Within r²SCAN, Cd2SiS4 (#121) is found to have a formation energy of -0.80 eV per atom.